| compound | symmetry | theory | result |
|---|---|---|---|
| AgOTiZr2 | P4/mmm | r2SCAN | 4d-projected local density of states at the Fermi level per eV per zirconium atom 0.89; 3d-projected local density of states at the Fermi level per eV per titanium atom 0.77; 4d-projected local density of states at the Fermi level per eV per silver atom 0.13; 2p-projected local density of states at the Fermi level per eV per oxygen atom 0.045 |
| Al2Au3Cu2 | C2/m | r2SCAN | 3d-projected local density of states at the Fermi level per eV per copper atom 0.095; 5d-projected local density of states at the Fermi level per eV per gold atom 0.076; 3p-projected local density of states at the Fermi level per eV per aluminum atom 0.34 |
| AuC2GaV4 | P-6m2 | r2SCAN | 3d-projected local density of states at the Fermi level per eV per vanadium atom 0.81; 5d-projected local density of states at the Fermi level per eV per gold atom 0.13; 4s-projected local density of states at the Fermi level per eV per gallium atom 0.004; 4p-projected local density of states at the Fermi level per eV per gallium atom 0.081; 2p-projected local density of states at the Fermi level per eV per carbon atom 0.033 |
| Mo2NbV | Pmma | r2SCAN | 4d-projected local density of states at the Fermi level per eV per niobium atom 0.38; 3d-projected local density of states at the Fermi level per eV per vanadium atom 0.63; 4d-projected local density of states at the Fermi level per eV per molybdenum atom 0.51 |
| Au2La3Pd4 | C2/m | r2SCAN | 5d-projected local density of states at the Fermi level per eV per lanthanum atom 0.69; 4f-projected local density of states at the Fermi level per eV per lanthanum atom 0.063; 4d-projected local density of states at the Fermi level per eV per palladium atom 0.15; 5d-projected local density of states at the Fermi level per eV per gold atom 0.073 |
| B4Mn2Ta | Immm | r2SCAN | 5d-projected local density of states at the Fermi level per eV per tantalum atom 0.32; 3d-projected local density of states at the Fermi level per eV per manganese atom 0.53; 2p-projected local density of states at the Fermi level per eV per boron atom 0.064 |
| Ir2TaZr | Amm2 | r2SCAN | 4d-projected local density of states at the Fermi level per eV per zirconium atom 0.62; 5d-projected local density of states at the Fermi level per eV per tantalum atom 0.71; 5d-projected local density of states at the Fermi level per eV per iridium atom 0.26 |
| AlAsNiPd4 | P4/mmm | r2SCAN | 3d-projected local density of states at the Fermi level per eV per nickel atom 0.24; 4d-projected local density of states at the Fermi level per eV per palladium atom 0.11; 3p-projected local density of states at the Fermi level per eV per aluminum atom 0.090; 4s-projected local density of states at the Fermi level per eV per arsenic atom 0.010; 4p-projected local density of states at the Fermi level per eV per arsenic atom 0.25 |
| As2AuSn | C2/m | r2SCAN | 5d-projected local density of states at the Fermi level per eV per gold atom 0.11; 5s-projected local density of states at the Fermi level per eV per tin atom 0.049; 5p-projected local density of states at the Fermi level per eV per tin atom 0.63; 4s-projected local density of states at the Fermi level per eV per arsenic atom 0.028; 4p-projected local density of states at the Fermi level per eV per arsenic atom 0.11 |
| La2PtGa | P21/m | r2SCAN | 5d-projected local density of states at the Fermi level per eV per lanthanum atom 0.68; 4f-projected local density of states at the Fermi level per eV per lanthanum atom 0.11; 5d-projected local density of states at the Fermi level per eV per platinum atom 0.16; 4s-projected local density of states at the Fermi level per eV per gallium atom 0.034; 4p-projected local density of states at the Fermi level per eV per gallium atom 1.03 |
| CuGePa | P-6m2 | r2SCAN | 6d-projected local density of states at the Fermi level per eV per protactinium atom 0.27; 5f-projected local density of states at the Fermi level per eV per protactinium atom 0.73; 3d-projected local density of states at the Fermi level per eV per copper atom 0.062; 4s-projected local density of states at the Fermi level per eV per germanium atom 0.006; 4p-projected local density of states at the Fermi level per eV per germanium atom 0.019 |
| CaGaIrSn | Amm2 | r2SCAN | 3d-projected local density of states at the Fermi level per eV per calcium atom 0.26; 5d-projected local density of states at the Fermi level per eV per iridium atom 0.40; 4s-projected local density of states at the Fermi level per eV per gallium atom 0.037; 4p-projected local density of states at the Fermi level per eV per gallium atom 0.32; 5s-projected local density of states at the Fermi level per eV per tin atom 0.030; 5p-projected local density of states at the Fermi level per eV per tin atom 0.37 |
| ScHf2NiCu2Al3 | Amm2 | r2SCAN | 3d-projected local density of states at the Fermi level per eV per scandium atom 0.80; 5d-projected local density of states at the Fermi level per eV per hafnium atom 0.87; 3d-projected local density of states at the Fermi level per eV per nickel atom 0.28; 3d-projected local density of states at the Fermi level per eV per copper atom 0.14; 3p-projected local density of states at the Fermi level per eV per aluminum atom 0.33 |
| Ca2LaZn4 | Immm | r2SCAN | 3d-projected local density of states at the Fermi level per eV per calcium atom 0.66; 5d-projected local density of states at the Fermi level per eV per lanthanum atom 1.44; 4f-projected local density of states at the Fermi level per eV per lanthanum atom 0.14; 3d-projected local density of states at the Fermi level per eV per zinc atom 0.007 |
| BaPd2H4 | I41/a | r2SCAN | 5d-projected local density of states at the Fermi level per eV per barium atom 0.57; 4d-projected local density of states at the Fermi level per eV per palladium atom 0.22; 1s-projected local density of states at the Fermi level per eV per hydrogen atom 0.055 |
| N8SiTi7 | Fm-3m | r2SCAN | 3d-projected local density of states at the Fermi level per eV per titanium atom 0.92; 3p-projected local density of states at the Fermi level per eV per silicon atom 0.016; 2p-projected local density of states at the Fermi level per eV per nitrogen atom 0.095 |
| Y3Rh2 | P4/mbm | r2SCAN | 4d-projected local density of states at the Fermi level per eV per yttrium atom 0.59; 4d-projected local density of states at the Fermi level per eV per rhodium atom 0.27 |
| La2MgO12Ru2Sr4 | P4/nmm | r2SCAN | 4d-projected local density of states at the Fermi level per eV per strontium atom 0.026; 5d-projected local density of states at the Fermi level per eV per lanthanum atom 0.003; 4f-projected local density of states at the Fermi level per eV per lanthanum atom 0.002; 4d-projected local density of states at the Fermi level per eV per ruthenium atom 0.95; 2p-projected local density of states at the Fermi level per eV per oxygen atom 0.071 |
| Pd2Ge | Pnma | r2SCAN | 4d-projected local density of states at the Fermi level per eV per palladium atom 0.11; 4s-projected local density of states at the Fermi level per eV per germanium atom 0.047; 4p-projected local density of states at the Fermi level per eV per germanium atom 0.25 |
| Mg2Pd5Si3 | Cmc2_1 | r2SCAN | 4d-projected local density of states at the Fermi level per eV per palladium atom 0.20; 3p-projected local density of states at the Fermi level per eV per silicon atom 0.44 |
| Mg2Ni3IrSi4 | P-4m2 | r2SCAN | 3d-projected local density of states at the Fermi level per eV per nickel atom 0.30; 5d-projected local density of states at the Fermi level per eV per iridium atom 0.30; 3p-projected local density of states at the Fermi level per eV per silicon atom 0.32 |
| Au3Cu4 | Immm | r2SCAN | 3d-projected local density of states at the Fermi level per eV per copper atom 0.10; 5d-projected local density of states at the Fermi level per eV per gold atom 0.077 |
| Ta6Ga5 | P63/mmc | r2SCAN | 5d-projected local density of states at the Fermi level per eV per tantalum atom 0.64; 4s-projected local density of states at the Fermi level per eV per gallium atom 0.013; 4p-projected local density of states at the Fermi level per eV per gallium atom 0.20 |
| ordered PdIn0.75Al0.25 | R3 | r2SCAN | 4d-projected local density of states at the Fermi level per eV per palladium atom 0.17; 5s-projected local density of states at the Fermi level per eV per indium atom 0.085; 5p-projected local density of states at the Fermi level per eV per indium atom 0.30; 3p-projected local density of states at the Fermi level per eV per aluminum atom 0.31 |
| NbPt5Zn | P4/mmm | r2SCAN | 4d-projected local density of states at the Fermi level per eV per niobium atom 0.22; 5d-projected local density of states at the Fermi level per eV per platinum atom 0.34; 3d-projected local density of states at the Fermi level per eV per zinc atom 0.013 |
| CuGaIr | P-6m2 | r2SCAN | 5d-projected local density of states at the Fermi level per eV per iridium atom 0.54; 3d-projected local density of states at the Fermi level per eV per copper atom 0.096; 4s-projected local density of states at the Fermi level per eV per gallium atom 0.028; 4p-projected local density of states at the Fermi level per eV per gallium atom 0.17 |
| RbCoOs2O8 | C2/m | r2SCAN+U | 3d-projected local density of states at the Fermi level per eV per cobalt atom 0.28; 5d-projected local density of states at the Fermi level per eV per osmium atom 0.84; 2p-projected local density of states at the Fermi level per eV per oxygen atom 0.26 |
| CaMg3Zn | P21/m | r2SCAN | 3d-projected local density of states at the Fermi level per eV per calcium atom 0.68; 3d-projected local density of states at the Fermi level per eV per zinc atom 0.004 |
| Ca3P2Pd4Sn2 | P-3m1 | r2SCAN | 3d-projected local density of states at the Fermi level per eV per calcium atom 0.14; 4d-projected local density of states at the Fermi level per eV per palladium atom 0.17; 5s-projected local density of states at the Fermi level per eV per tin atom 0.040; 5p-projected local density of states at the Fermi level per eV per tin atom 0.28; 3p-projected local density of states at the Fermi level per eV per phosphorus atom 0.27 |
| Ca2MgSr3 | Cmmm | r2SCAN | 4d-projected local density of states at the Fermi level per eV per strontium atom 1.29; 3d-projected local density of states at the Fermi level per eV per calcium atom 0.67 |
| La4CoAu3 | P4/mmm | r2SCAN | 5d-projected local density of states at the Fermi level per eV per lanthanum atom 0.98; 4f-projected local density of states at the Fermi level per eV per lanthanum atom 0.13; 3d-projected local density of states at the Fermi level per eV per cobalt atom 0.38; 5d-projected local density of states at the Fermi level per eV per gold atom 0.10 |
| Ca3Pt2Zn | Pnma | r2SCAN | 3d-projected local density of states at the Fermi level per eV per calcium atom 0.28; 5d-projected local density of states at the Fermi level per eV per platinum atom 0.11; 3d-projected local density of states at the Fermi level per eV per zinc atom 0.008 |